r²SCAN predicts that K₃ClBr₂ (#164) (at a pressure of 2 GPa) has a dilatation ΔV/V of -8.981 %. HSE predicts that AlGaSc₂N₄ (#123) (at a pressure of 1.5 GPa) has a dilatation ΔV/V of -0.655 %. HSE06+D3 predicts that AsCl₃ (#148) (at a pressure of 6 GPa) has a dilatation ΔV/V of -34.67 %.